With r2SCAN meta-GGA, we obtain for sulvanite-type Cu3TaSe4 in P-43m an electron effective mass m* of 1.10 mₑ. With PBE+D4, we obtain for aluminum arsenide (under biaxial strain of -0.8% in the (110) plane) (remark: doubtful: the result may have an error that comes from the set-up or the analysis) an electron effective mass m* of 0.33 mₑ. As measured, unstrained AlAs (zincblende, F-43m) has an electron mass of 0.35 m_e (X minimum). With optB88-vdW, we obtain for Ruddlesden-Popper Ba2SnO4 in I4/mmm (+1.6% uniaxial strain along [001], other dimensions held) an electron effective mass m* of 0.36 mₑ. Calculations on Ga₃BP₄ in P4̄3m with DFT (PBE) yield an electron effective mass m* of 0.28 mₑ.